HfTiNi2 (space group Fm-3m) was studied in r2SCAN, where its volume of the unit cell equals 233.6 Å³, its number of formula units Z equals 4 and its volume per atom equals 14.60 Å³. Within PBEsol, monoclinic PtRuNiSi3 (space group Pm) is found to have a volume of the unit cell (12 atoms) of 154.6 Å³ and a volume per atom of 12.88 Å³. BeIn2S4 (space group Fd-3m) was studied in r2SCAN, where its volume of the unit cell (56 atoms) equals 1111 Å³ and its volume per atom equals 19.84 Å³. tetragonal Ba4Hf3O10 (space group I4/mmm) was studied in HSE06, where its volume of the unit cell equals 524.6 Å³, its number of formula units Z equals 2 and its volume per atom equals 15.43 Å³.